First-principles data

Task: estimate the DFT-r2SCAN result for Zr₆Mn₂Au in Immm.
Answer: magnetisation 0.13 T and spin polarisation at Fermi level 10 %

Task: estimate the DFT-r2SCAN result for La₈FeSn₂ in C2/m.
Answer: magnetisation 0.048 T and spin polarisation at Fermi level -19 %

Task: estimate the DFT-r2SCAN result for BaSrCa₂Rh in P4/mmm.
Answer: magnetisation 0.062 T and spin polarisation at Fermi level -16 %

Task: estimate the DFT-r2SCAN result for GdNi₂ in Fd-3m.
Answer: magnetisation 1.80 T and spin polarisation at Fermi level 19 %
When GdNi2 (Fd-3m) is measured, the saturation magnetisation is 1.696 T (MgCu2 type, 0 K).